Formula	Space group	Functional	Volume after relaxation with a machine-learning interatomic potential instead of DFT [Å3/atom]	Formation energy from a machine-learning potential on its own relaxed structure without DFT relaxation [eV atom⁻¹]	MLIP energy above competing phases (MLIP-relaxed structure, no DFT relaxation) [meV per atom]
TiMo2Pt4N2	R-3m	a learned potential, on a structure that the potential relaxed and DFT didn't	12.71	-0.526	143
KHf8S10	Pmm2, #25	a learned potential, on a structure that the potential relaxed and DFT didn't	19.40	-1.711	65